Computed values

crystal & space group & method & plasma frequency [eV] & rms Fermi velocity [×10⁵ m/s] & resistivity times mean free path [×10⁻¹⁶ Ω m²] & lowest plasma frequency [eV] & highest plasma frequency [eV] & resistivity times mean free path along best axis [×10⁻¹⁶ Ω m²] \\
\hline
RhGa4Al & No. 140 & r2SCAN & 4.01 & 4.99 & 16.5 & 3.56 & 4.79 & 12.0 \\